r²SCAN run on Hg6TeSe5 (space group P1) finished: volume of the unit cell = 346.5 Å³, number of formula units Z = 1, volume per atom = 28.87 Å³
PET-OMat-S (machine-learned potential) run on CaSrAu4 (space group C2/m) finished: volume of the unit cell = 295.3 Å³, number of formula units Z = 2
PET-MAD-S 1.6 (machine-learned potential) run on PbHgSe2 (space group I-42d) finished: volume of the unit cell (Z = 4) = 552.1 Å³, volume per atom = 34.51 Å³
r²SCANh run on Heusler Pd2HfAl finished: volume of the unit cell = 259.4 Å³, number of atoms in the cell = 16
r²SCAN+D4 run on SrCaCdI6 (space group P312) finished: volume of the unit cell (9 atoms) = 374.8 Å³
LDA run on KNaNb2O6 (space group Cm) (remark: doubtful) finished: volume of the unit cell = 245.3 Å³, number of atoms in the cell = 20, volume per atom = 12.26 Å³
LDA run on cubic CsPbBr3 (space group Pm-3m) finished: volume of the unit cell (Z = 1) = 193.7 Å³, volume per atom = 38.75 Å³
GGA-PBEsol run on Hf3ZrPd4Ge4 (space group Cm) finished: volume of the unit cell = 410.4 Å³, number of atoms in the cell = 24